Computed values

With CHGNet 0.3.0 (machine-learned potential), we obtain for zinc-blende InP (space group F-43m) (-3% uniaxial strain along [001]) an elastic strain energy of 1.234 meV/atom and a uniaxial stress (tension positive) of -0.453 GPa.

With phonons alone in PBEsol, at 300 K, we obtain for hexagonal SrTaN$_{2}$ (space group P6$_{3}$/mmc) an electron mean free path at room temperature of 3.3 nm.

With r2SCAN+rVV10, we obtain for monoclinic V$_{2}$Mo$_{2}$O$_{11}$ (space group C2/m) a net magnetic moment μ of 0.0 μB per atom.

Calculations on a 2D form of indium monosulfide (bilayer, parallel stacking, S over In) with PBE+D3(BJ) yield an interlayer binding energy of the bilayer of 0.286 J/m2.

With RPBE against the same mixture, we obtain for orthorhombic SrCa$_{2}$Zr$_{2}$O$_{7}$ (space group Cmc2$_{1}$) (compare: mixture) an energy above the competing-phase mixture (RPBE) of 11 meV/atom.

With MACE-MPA-0 (machine-learned potential), we obtain for the (100) surface of BaFeCoAs2 (space group I-4m2) (7.8 Å film) a surface energy per unit area of 0.9 J/m2.

Calculations on monoclinic GaAl$_{2}$P$_{2}$Sb (space group Cm) (lattice parameters set to GaAl$_{2}$P$_{2}$As values) with PBEsol+D3 yield a computed lowest direct band-gap energy E$_{dir}$ of 0.481 eV.

Calculations on monoclinic metavanadic acid (space group Cc) with r2SCAN+D4 yield a ferroelectric double-well depth of 92.5 meV/atom and a polarisation reversal barrier of 92.5 meV/atom.

With r2SCAN+rVV10, we obtain for orthorhombic TlZnCrO$_{4}$(OH) (space group Pnma) a computed minimum vertical gap between the valence and conduction bands of 1.83 eV.

Calculations on CaSi2 (space group Fm-3m) with DFT-PBEsol yield a density ρ of 2.318 g/cm3, an average nearest-neighbor distance ⟨d$_{NN}$⟩ of 2.818 Å, an a of 6.509 Å and a minimum distance from Ca to any other atom of 2.818 Å. In experiments on CaSi2 (R-3m), the density is 2.5 g/cm³ (298 K).

With r2SCAN+rVV10, we obtain for orthorhombic RbLuMnTe$_{3}$ (space group Cmcm) a density ρ of 5.80 g/cm3, a decomposition energy (negative if stable) of -17 meV/atom and a cohesive energy of 3.98 eV per atom.

Calculations on monoclinic K$_{2}$VMo$_{5}$S$_{6}$ (space group Pm) with r2SCAN+rVV10, from the Fermi surface yield a mean plasma frequency of 1.89 eV.

Calculations on triclinic MnTaO$_{4}$ (space group P$\bar{1}$) with r2SCAN+U yield a density ρ of 7.51 g/cm3.

Calculations on TaNbSi (space group P3m1) with DFT-PBEsol yield a lowest zone-center optical phonon frequency (negative if imaginary) of 137.4 1/cm, a phonon-induced electrical resistivity parallel to the basal plane at room temperature of 20.71 μΩ cm, a ρ$_{c}$ (phonon-limited, 300 K) of 30.98 μΩ cm, an electron-phonon coupling strength λ of 0.593 and a mean free path l$_{e}$ of conduction electrons at room temperature of 5.948 nm.

Calculations on HgZnTe2 (space group P3m1) with DFT-PBEsol (remark: without LO-TO splitting) yield a highest optical phonon frequency at Γ of 172 1/cm.

With DFT-r2SCAN, we obtain for trigonal YCu$_{3}$(OH)$_{6}$Cl$_{3}$ (space group P$\bar{3}$m1) an average volume per atom of 12 Å³/atom.